First-principles data

Formula	Symmetry	System	Functional	Remark	Result
La2Au4Ge3Bi	P-4m2	-	r2SCAN meta-GGA	-	absolute value of eQV_zz/h at the bismuth nucleus 361 MHz; highest zero-field quadrupole resonance frequency of the Bi nuclei 60.2 MHz
TiSi2 contact on Si(001), with Zr segregation	-	-	r2SCAN with HSE06 band edges	this method failed its lab check	Ec − EF at the interface 0.43 eV; EF − Ev at the interface 0.69 eV
TiNbCu4	Immm	-	r2SCAN meta-GGA	-	interband contribution to ε2 at 0.5 eV 28; interband contribution to ε2 at 0.75 eV 21; interband contribution to ε2 at 1 eV 21; interband contribution to ε2 at 1.25 eV 32; interband contribution to ε2 at 1.5 eV 44; interband contribution to ε2 at 2 eV 42
BaYCuSi3	Fmmm	-	r2SCAN meta-GGA	-	⟨q_Bader⟩(Ba) 1.16 e; ⟨q_Bader⟩(Y) 1.67 e; ⟨q_Bader⟩(Cu) -0.47 e; ⟨q_Bader⟩(Si) -0.78 e
Co3TeO6	R3	-	r2SCAN+U	-	zz component of the Te electric-field-gradient tensor in its principal axis system 0.49 ×10²¹ V/m²; EFG asymmetry (Te) 0.00
SrMo2O4(AsO4)2	P21/c	-	r2SCAN meta-GGA	-	bulk elastic modulus 60 GPa
CaPbGeCl6	P42nm	-	r2SCAN+rVV10	-	n(Cl 3p) per atom summed over filled states 5.5; barycentre of the filled part of the Cl 3p band referenced to the valence band edge Ev -2.46 eV
ZrCuAg2	I-4m2	-	PET-OMAD-S (machine-learned potential)	-	minimum optical phonon frequency ω_min at the Γ point (imaginary modes negative) 120.8 cm^-1
weberite-type Gd3NbO7 (0 0 1) surface	Cmcm	terminated by 2 O, with GdNb beneath, from the bulk band edges	HSE06 hybrid DFT	-	surface ionization potential 5.9 eV
Cs2N2Te	R-3m	-	HSE06 hybrid DFT	-	calculated bandgap energy 2.3 eV
Y2Te3	R-3	-	r2SCAN+rVV10	-	energy above the ground-state hull 24 meV per atom; cohesive energy (E_coh) 4.90 eV atom⁻¹; density ρ 5.24 g/cm^3; spin-orbit-corrected formation energy per atom -1.651 eV atom⁻¹
Li2Ni3AsO8	R-3	-	r2SCAN+U	-	ΔHf -1.5 eV atom⁻¹
NiInS2	Cc	-	r2SCAN meta-GGA	-	ρλ figure of merit along the worst transport axis 210 ×10⁻¹⁶ Ω m²; current spin polarization -64 %
RbGdMnSe3	Cmcm	-	r2SCAN+rVV10	-	absolute value of eQV_zz/h at the gadolinium nucleus 217 MHz; highest zero-field quadrupole resonance frequency of the Gd nuclei 112 MHz; zz component of the Mn electric-field-gradient tensor in its principal axis system -3.29 ×10²¹ V/m²; EFG asymmetry (Mn) 0.12; absolute value of eQV_zz/h at the manganese nucleus 26.2 MHz; highest zero-field quadrupole resonance frequency of the Mn nuclei 7.85 MHz
Y3As2Te	P-3m1	-	r2SCAN+rVV10	-	orbital-resolved DOS at EF for Y 4d (eV⁻¹ per Y atom) 0.38; orbital-resolved DOS at EF for As 4s (eV⁻¹ per As atom) 0.001; orbital-resolved DOS at EF for As 4p (eV⁻¹ per As atom) 0.044; orbital-resolved DOS at EF for Te 5s (eV⁻¹ per Te atom) 0.003; orbital-resolved DOS at EF for Te 5p (eV⁻¹ per Te atom) 0.051
Zn2GaTaN4	Pmn21	-	r2SCAN meta-GGA	-	n(Ta 5d) per atom summed over filled states 2.8; barycentre of the filled part of the Ta 5d band referenced to the valence band edge Ev -3.14 eV; n(N 2p) per atom summed over filled states 4.4; barycentre of the filled part of the N 2p band referenced to the valence band edge Ev -2.52 eV
YAgTeS	P21	-	r2SCAN+rVV10	-	barycentre of the filled part of the Te 5p band referenced to the valence band edge Ev -2.63 eV; n(S 3p) per atom summed over filled states 4.8; barycentre of the filled part of the S 3p band referenced to the valence band edge Ev -3.70 eV
Ti2Mn4Ga3C3	C2/c	-	r2SCAN meta-GGA	-	n(Ga 4p) per atom summed over filled states 2.4; centroid of the occupied Ga 4p PDOS (EF = 0) -3.63 eV; n(C 2p) per atom summed over filled states 3.4; centroid of the occupied C 2p PDOS (EF = 0) -4.51 eV
Mg2In3Sn4	C2/m	-	r2SCAN meta-GGA	-	ρλ figure of merit along the worst transport axis 32.0 ×10⁻¹⁶ Ω m²
HgAsP	Pna21	-	r2SCAN+rVV10	-	bulk elastic modulus 55 GPa
CdZnO2	P3m1	-	r2SCAN meta-GGA	-	ΔHf -1.4 eV atom⁻¹
LiLaO2	P21/c	-	r2SCAN meta-GGA	-	Li-projected ⟨ωph⟩ 404 cm^-1; La-projected ⟨ωph⟩ 140 cm^-1; O-projected ⟨ωph⟩ 334 cm^-1
K3Ca2UO6	C2/m	-	r2SCAN+U	-	zz component of the Ca electric-field-gradient tensor in its principal axis system 2.90 ×10²¹ V/m²; EFG asymmetry (Ca) 0.04; absolute value of eQV_zz/h at the calcium nucleus 2.86 MHz; highest zero-field quadrupole resonance frequency of the Ca nuclei 0.612 MHz
NbPt9Zn2	P4/mmm	-	r2SCAN meta-GGA	-	optical reflectivity R at 450 nm 63 %; optical reflectivity R at 550 nm 66 %; optical reflectivity R at 633 nm 64 %; optical reflectivity R at 650 nm 63 %
PdAu4Zn3	I4/mmm	-	r2SCAN meta-GGA	-	optical reflectivity R at 450 nm 55 %; optical reflectivity R at 550 nm 64 %; optical reflectivity R at 633 nm 76 %; optical reflectivity R at 650 nm 77 %
Fm-3m Pd(111) on P63/mmc Zr(0001)	-	-	r2SCAN+rVV10	-	work per unit area to separate the interface into two free surfaces 5.38 J/m²; shortest interatomic distance across the interface 2.49 angstrom; contact potential Vc 0.899 eV
RbLaO2(10-14) grown on CaCl2(110)	-	-	r2SCAN+rVV10	-	work per unit area to separate the interface into two free surfaces 0.375 J/m²; shortest interatomic distance across the interface 2.08 angstrom; interface dipole potential step ΔV -1.24 eV
BaGa2Te4	P4/nbm	-	r2SCAN+rVV10	-	calculated direct band gap 0.78 eV; calculated E_gap with SO coupling 0.54 eV
NaCeTi2O6	R32	-	r2SCAN+U	-	shortest Ti–O bond length 1.95 angstrom; shortest Ce–O bond length 2.38 angstrom; shortest Na–O bond length 2.40 angstrom
ZnNiSnO4	Imma	-	r2SCAN+U	-	shortest Zn–O bond length 1.98 angstrom; shortest Sn–O bond length 2.03 angstrom; shortest Ni–O bond length 2.08 angstrom
LaZr3	P-6m2	-	DFT (PBEsol)	-	minimum optical phonon frequency ω_min at the Γ point (imaginary modes negative) 38.66 cm^-1
MgPdTi6S12	C2/m	-	r2SCAN meta-GGA	-	calculated bandgap energy 0.0 eV